First-principles data

Crystal & Space group & System & Theory & Remark & Result & expt. \\
\hline
Cu2SnSb & P-6m2 & - & DFT-r2SCAN & - & volume per atom 19 Å³/atom & - \\
Li4SrN2 & I41/amd & - & DFT-r2SCAN & - & root-mean-square displacement of Li along one axis at 298 K 0.117 Å; root-mean-square displacement of Sr along one axis at 298 K 0.093 Å; root-mean-square displacement of N along one axis at 298 K 0.095 Å & - \\
CaMg3O2S2 & C2 & - & DFT-PBEsol & without LO-TO splitting & ω_max(Γ) 543 1/cm & - \\
Li2VO3(OH) & No. 4 & (001) slab & r2SCAN+rVV10 & - & E_vac − E_VBM 7.7 eV & - \\
Sr4Zn3 & No. 166 & - & DFT-r2SCAN & - & energy above the convex hull 64 meV per atom; cohesive energy 1.76 eV atom⁻¹; crystal density 3.85 g/cm^3 & - \\
Cs4Ge3Br10 & No. 139 & - & r2SCAN+rVV10 shifted to the HSE06 gap & - & RI at 589 nm (polarization ⊥ c) 2.73; refractive index n in the crystallographic c direction at λ = 589 nm 2.53 & - \\
Zn3Ga2 & P-3m1 & - & HISS+SOC & - & volume per atom 18 Å³/atom & - \\
interface of Pb0.5Ba0.5SnO3 with PbZrO3 (substrate: PbZrO3(001)) & - & - & a dielectric-dependent hybrid with spin–orbit coupling & - & VBM of the first layer relative to the second layer -0.916 eV; computed bandgap of the first layer 2.950 eV; computed bandgap of the second layer 3.495 eV & - \\
InAu2Sb & No. 166 & - & DFT-r2SCAN & - & lowest optical-branch frequency at the BZ center (negative for an imaginary mode) 80.36 1/cm & - \\
Co2Ni5Pd & No. 55 & - & DFT-r2SCAN & - & mean atoms-in-molecules (AIM) charge on Co 0.29 e; mean atoms-in-molecules (AIM) charge on Ni -0.02 e; mean atoms-in-molecules (AIM) charge on Pd -0.46 e & - \\
PdSn3 & No. 64 & (001) slab, terminated by Sn (out of 3 Sn), with 2 Pd beneath and, on the other side, terminated by 2 Sn (out of 3 Sn), with 3 Sn, 2 Pd, 3 Sn, 3 Sn and 2 Pd beneath & DFT-r2SCAN & - & averaged surface energy E_surf 0.67 J m-2; directionally averaged mean tensile surface stress f 0.3 N/m & - \\
Gd7YO12 & I212121 & - & r2SCAN and HSE06 & - & total (electronic + ionic) dielectric constant 14 & - \\
CaAg2SnF8 & No. 10 & - & DFT-r2SCAN & - & fluorine 2p occupation number per atom 5.7; centre of gravity of the occupied F 2p states with respect to the top of the valence band -4.36 eV & - \\
Sr2Mg3Zn6 & No. 65 & - & DFT-r2SCAN & - & unscreened intraband plasma energy 5.24 eV; minimum unscreened ħω_p over polarizations 4.70 eV; lowest volume plasmon energy Ep 10.80 eV; −ε′/ε″ (633 nm) 1.5; αs (opaque sample) 24 %; luminous transmittance T_lum for a 10 nm thin film 36 % & - \\
NbV2C & No. 194 & - & DFT-r2SCAN & - & crystal density 6.72 g/cm^3; E_hull (compound itself excluded from the hull) 142 meV per atom; cohesive energy 6.15 eV atom⁻¹; Fermi-level density of states 0.91 per eV per atom & - \\
rock-salt MgO(100)/scheelite-type ZrGeO4(112) interface, coincidence cell 2 & - & - & r2SCAN+rVV10 & - & work of separation 1.43 J m-2; minimum distance across the interface d_min 1.93 Å; interface dipole -1.35 eV & - \\
Pd2InSi & No. 14 & - & DFT-r2SCAN & - & formation energy per atom -0.6 eV atom⁻¹ & - \\
Cs3La2CeS6 & No. 12 & - & r2SCAN+rVV10 & - & energy separation to the next valence band of the same spin 2.04 eV; separation of the valence-band edges of the two spin channels 2.02 eV & - \\
R-3m PtCoO2(0001) on P2/c ScTaO4(110) & - & - & r2SCAN+rVV10 & - & minimum distance across the interface d_min 2.02 Å; interface dipole 0.83 eV & - \\
Cr2O3F & No. 74 & - & DFT-HSE06 & - & computed VBM–CBM gap 0.1 eV & - \\
Ti6Zn5In & No. 71 & - & DFT-r2SCAN & - & normalized volume derivative of the magnetic moment, (V/M)(dM/dV) 0.51; bulk modulus B 112 GPa & - \\
KTlAl2I8 & R-3 & - & r2SCAN+rVV10 & - & Vzz(K) -0.49 ×10²¹ V/m²; quadrupole asymmetry parameter for potassium 0.00; magnitude of the K quadrupole coupling constant 0.718 MHz; highest K NQR frequency 0.359 MHz; Vzz(Tl) -0.29 ×10²¹ V/m²; quadrupole asymmetry parameter for thallium 0.00 & - \\
TaNiB & No. 63 & under 4 GPa & DFT-HSE06 & - & volume per atom 11 Å³/atom & - \\
Fm-3m PbSe(100) on F-43m BP(110) & - & - & r2SCAN+rVV10 with HSE06 band edges & - & VBM of the film relative to the substrate 0.33 eV & - \\
Ga2Al5As4Bi3 & No. 160 & - & optB88-vdW & - & computed VBM–CBM gap 0.0 eV & - \\
RbLiPbO2 & C2/m & - & DFT-HSE06 & - & computed VBM–CBM gap 3.4 eV & - \\
CaIrPtSi2 & No. 119 & - & DFT-r2SCAN & - & Vzz(Ca) -1.06 ×10²¹ V/m²; quadrupole asymmetry parameter for calcium 0.00; magnitude of the Ca quadrupole coupling constant 1.04 MHz; highest Ca NQR frequency 0.224 MHz; Vzz(Si) 0.85 ×10²¹ V/m² & - \\
silver aluminium sulfide & No. 156 & - & AM05 & - & lowest optical-branch frequency at the BZ center (negative for an imaginary mode) 41.18 1/cm; average high-frequency dielectric constant 7.925; directionally averaged long-wavelength refractive index 2.815; birefringence n∥ − n⊥ relative to the optic axis 0.178 & AgAlS2 (chalcopyrite, I-42d): refractive index 2.3 \\
P42/mnm ZnF2(101) on Cmc21 Mg2PN3(100) & - & - & r2SCAN+rVV10 with HSE06 band edges & - & VBM of the film relative to the substrate -2.75 eV; CBM of the film relative to the substrate -1.75 eV & - \\
infinite-layer CaCuO2 & - & - & DFT-r2SCAN & - & 298 K rms displacement ⟨u_c²⟩^(1/2) of calcium atoms 0.075 Å; r.m.s. amplitude of thermal vibration of Ca transverse to the c-axis at T = 298 K 0.078 Å; 298 K rms displacement ⟨u_c²⟩^(1/2) of copper atoms 0.088 Å; r.m.s. amplitude of thermal vibration of Cu transverse to the c-axis at T = 298 K 0.057 Å; 298 K rms displacement ⟨u_c²⟩^(1/2) of oxygen atoms 0.106 Å; r.m.s. amplitude of thermal vibration of O transverse to the c-axis at T = 298 K 0.076 Å & - \\
BaPt(CN)4·4H2O & No. 15 & - & r2SCAN+rVV10 & - & mean Bader atomic volume of barium 24.0 Å^3; mean Bader atomic volume of platinum 18.1 Å^3; mean Bader atomic volume of carbon 10.6 Å^3; mean Bader atomic volume of oxygen 17.1 Å^3; mean Bader atomic volume of nitrogen 20.6 Å^3; mean Bader atomic volume of hydrogen 2.2 Å^3 & - \\
InAl2P3 & No. 44 & - & a fit to the RPA's screening (on r2SCAN's bands) & - & range-separation parameter 1.21 Å⁻¹ & - \\